r2SCAN gives Sr<sub>2</sub>CoSn<sub>2</sub>O<sub>7</sub> [#113] a net moment per formula unit of 0.00 μB.
TM gives AgFeSnSe<sub>4</sub> [#74] (remark: another spin order may be lower) a net moment per formula unit of 0.99 μB.
HSE06 predicts that CrAl<sub>3</sub> [#139] (remark: not the ground state) has a net moment per formula unit of 2.73 μB.
r2SCAN gives V<sub>3</sub>Rh<sub>2</sub>Pt [#74] a net moment per formula unit of 0.31 μB.
PBE gives BaTe3 [P63/mmc] a net moment per formula unit of 0.00 μB.
WC gives Co<sub>5</sub>Pd<sub>4</sub> [#139] (remark: another spin order may be lower) a net moment per formula unit of 10.40 μB.
HSE06+D3(BJ) predicts that VHfS4 [P-6m2] (remark: another spin order may be lower) has a net moment per formula unit of 1.04 μB.
r²SCAN+rVV10 gives LiPbCl3 [R3c] a net moment per formula unit of 0.00 μB.
r2SCAN predicts that LiSmS<sub>2</sub> [#186] (remark: 4f moments left out) has a net moment per formula unit of 0.00 μB.
r2SCAN predicts that RbMnTe2 [I-4m2] has a net moment per formula unit of 4.0 μB.
r2SCAN predicts that Ca<sub>3</sub>Cu<sub>6</sub>Zn<sub>2</sub> [#229] has a net moment per formula unit of 0.00 μB.
r2SCAN gives AuW<sub>2</sub>N<sub>3</sub> [#187] a net moment per formula unit of 0.00 μB.